DFT-HSE06 predicts that Ta2NbN3 (space group Cm) has a unit cell volume (Z = 2) of 128.0 Å³ and a volume per atom of 10.67 Å³. HSE03 predicts that Ni₂Gd₂Si₅Ge (space group Amm2, No. 38) has a volume of the unit cell of 323.8 Å³ and a number of formula units Z of 2. DFT-r2SCAN predicts that Co₂YLaGe₂C (space group Cm, No. 8) has a cell volume V of 241.2 Å³ and a number of formula units Z of 2. DFT-r2SCAN predicts that Ni₆WV (space group Pmm2, No. 25) has a unit cell volume (8 atoms) of 89.92 Å³ and a volume per atom of 11.24 Å³. SevenNet-0 (machine-learned potential) gives TiHfMgO₅ (space group Cmc2₁, No. 36) a cell volume (32 atoms) of 403.3 Å³. DFT-r2SCAN predicts that Zn₂FeMn (space group Cmmm, No. 65) has a unit cell volume (8 atoms) of 104.6 Å³. WC gives BaSiN₂ (space group I4̄2d, No. 122) a unit cell volume (Z = 4) of 230.3 Å³. DFT-PBEsol predicts that Zn₄KAs₃ (space group P4/mmm, No. 123) has a unit cell volume of 169.0 Å³ and a number of atoms in the cell of 8. DFT-HSE06 predicts that PdCuSc₃ (space group P2/m, No. 10) has a unit-cell volume of 204.5 Å³ and a number of formula units Z of 2. r2SCAN+U gives garnet-type Cr₂Mn₃Ge₃O₁₂ a cell volume V of 1749 Å³ and a number of atoms in the cell of 160. SevenNet-0 (machine-learned potential) gives SrSnO₃ (strontium tin oxide) (space group R3̄c, No. 167) a unit cell volume (hexagonal axes) of 413.5 Å³ and a number of atoms in the cell of 30. DFT-PBEsol gives AlSc₂YN₄ (space group I4/mmm, No. 139) a volume of the unit cell of 183.1 Å³, a number of atoms in the cell of 16 and a volume per atom of 11.44 Å³. DFT-PBEsol gives GaIn₂As₂Sb (space group P1, No. 1) (remark: doubtful: it relaxed to a cell whose proportions differ from the given one's by over 8%) a conventional cell volume (6 atoms) of 169.3 Å³. MACE-MPA-0 (machine-learned potential) gives Ru2NiSi2 (space group I4mm) a unit-cell volume (10 atoms) of 122.3 Å³. DFT-PBE gives NbAlHf₄C₆ (space group C2, No. 5) a volume of the unit cell of 287.0 Å³, a number of formula units Z of 2 and a volume per atom of 11.96 Å³. DFT-PBEsol gives SiGeO₄ (space group Pmn2₁, No. 31) a volume of the unit cell of 103.6 Å³ and a number of formula units Z of 2.